First-principles data

RbPrSe2 (space group R-3m), at 2 GPa by r²SCAN → spin polarization near EF 100 %